Computed values

DFT (PBEsol) gives Ta4NiPd5 [Cmmm] a unit cell volume (Z = 2) of 304.0 Å³. DFT (PBEsol) predicts that Zn2HfSnO6 [R3] has a unit cell volume (hexagonal axes) of 343.1 Å³ and a number of atoms in the cell of 30. DFT (PBEsol) predicts that Y5AlN6 [P-6m2] has a unit cell volume (Z = 1) of 189.9 Å³. SCAN predicts that ScAlCO [P63mc] has a unit cell volume of 92.64 Å³ and a number of formula units Z of 2. r2SCAN meta-GGA gives KZnNpO5 [C2/c] a unit cell volume of 506.6 Å³ and a number of formula units Z of 4. MS2 predicts that Li2ZnGe [F-43m] has a unit cell volume of 222.4 Å³ and a number of atoms in the cell of 16. r2SCAN+D3(BJ) gives Mn2CoO6 [P-31m] a unit cell volume (Z = 1) of 93.42 Å³. DFT (PBEsol) gives HfZr5N6 [C2/m] a unit cell volume of 281.4 Å³ and a number of formula units Z of 2. r2SCAN+rVV10 predicts that TiNbAu [P-3m1] has a unit cell volume of 101.4 Å³ and a number of atoms in the cell of 6. MACE-MPA-0 (machine-learned potential) predicts that TaMo2CrN4 [P3m1] has a unit cell volume of 79.74 Å³, a number of atoms in the cell of 8 and a volume per atom of 9.968 Å³. DFT (PBE) predicts that Bi2O2Se [I4/mmm] has a unit cell volume (10 atoms) of 195.7 Å³. HSEsol predicts that Cs2MgBr2Cl2 [Pnma] has a unit cell volume (Z = 4) of 1022 Å³. r2SCAN meta-GGA gives BaCaTc2O6 [R3] a unit cell volume (hexagonal axes, 30 atoms) of 375.3 Å³. WC gives LuAuF6 [R-3] (remark: doubtful: it relaxed to a cell whose proportions differ from the given one's by over 8%) a unit cell volume (hexagonal axes) of 370.6 Å³ and a number of formula units Z of 3. r2SCAN meta-GGA predicts that pyrite-type NiAs2 has a unit cell volume of 190.0 Å³ and a number of formula units Z of 4. EAM (force field) gives hcp Ni a unit cell volume (2 atoms) of 21.47 Å³ and a volume per atom of 10.73 Å³.